DFT results

According to DFT-PBEsol, BaGa4O7 (space group Pmn21) has a conventional cell volume of 341.1 Å³ and a number of atoms in the cell of 24.
At the DFT-PBEsol level, A15 V3Pt shows a conventional cell volume (8 atoms) of 107.4 Å³ and a volume per atom of 13.43 Å³.
According to HSEsol, Rb8Na16NbSb7Se32 (space group I-42m) has a conventional cell volume (Z = 2) of 4010 Å³.
According to DFT (r2SCAN), FeV2Se4 (space group Cm) has a conventional cell volume (Z = 2) of 268.9 Å³.
According to DFT (r2SCAN), MgCd4S2Te3 (space group R3m) has a conventional cell volume (hexagonal axes, 30 atoms) of 920.9 Å³.
At the r2SCAN+rVV10 level, Cs2ScPaTe4 (space group P2/m) shows a conventional cell volume (8 atoms) of 299.4 Å³.
At the HSEsol level, Ag2CrO4 (space group Pnma) shows a conventional cell volume (28 atoms) of 379.7 Å³.
According to CHGNet 0.3.0 (machine-learned potential), CSi3 (space group R3m) has a conventional cell volume (hexagonal axes, 12 atoms) of 169.0 Å³ and a volume per atom of 14.09 Å³.
At the DFT-PBEsol level, SiVN2F2 (space group Pm) shows a conventional cell volume of 78.45 Å³ and a number of atoms in the cell of 6.
At the DFT (r2SCAN) level, BaAgCl6 (space group C2/m) shows a conventional cell volume (Z = 2) of 418.2 Å³.
According to DFT (r2SCAN), Nb5Se2S2 (space group P42/n) has a conventional cell volume (Z = 4) of 652.3 Å³.
At the MACE-MPA-0 (machine-learned potential) level, AuAlSiSe4 (space group I-4) shows a conventional cell volume (14 atoms) of 349.3 Å³.
At the r2SCAN+D3(BJ) level, NbPt2S2Se4 (space group P3m1) shows a conventional cell volume (Z = 1) of 190.4 Å³.
According to r2SCAN+rVV10, C10H10F2O6 (space group P-1) has a conventional cell volume (56 atoms) of 506.8 Å³ and a volume per atom of 9.050 Å³.
According to hybrid DFT (HSE06), Ba3CaRu2O9 (space group P-3m1) has a conventional cell volume of 203.7 Å³ and a number of formula units Z of 1.
At the PET-OMAD-S (machine-learned potential) level, zincblende HgS shows a conventional cell volume of 202.6 Å³, a number of atoms in the cell of 8 and a volume per atom of 25.33 Å³.
At the DFT (r2SCAN) level, Mg2SiO4 (space group I-42d) shows a conventional cell volume (28 atoms) of 310.7 Å³ and a volume per atom of 11.10 Å³.
At the DFT (r2SCAN) level, Mo4Cr (space group I4/m) shows a conventional cell volume of 150.1 Å³, a number of formula units Z of 2 and a volume per atom of 15.01 Å³.
At the SevenNet-0 (machine-learned potential) level, Cd3ZnS4 (space group P-43m) shows a conventional cell volume of 197.2 Å³, a number of atoms in the cell of 8 and a volume per atom of 24.65 Å³.
At the PBE+D3(BJ) level, W2S3Se (space group Pm) shows a conventional cell volume of 216.0 Å³, a number of formula units Z of 2 and a volume per atom of 18.00 Å³.
According to DFT (LDA), VAlBi (space group P3112) (remark: doubtful) has a conventional cell volume (9 atoms) of 158.4 Å³.
According to DFT (r2SCAN), Mg2Zn3CdO6 (space group Cm) has a conventional cell volume of 301.2 Å³, a number of formula units Z of 2 and a volume per atom of 12.55 Å³.
According to DFT (LDA), LiLaVAs2 (space group Pmmm) has a conventional cell volume (Z = 1) of 92.25 Å³ and a volume per atom of 18.45 Å³.
According to r2SCAN-L, MgYCo2Cu2 (space group Imm2) has a conventional cell volume of 177.9 Å³, a number of formula units Z of 2 and a volume per atom of 14.82 Å³.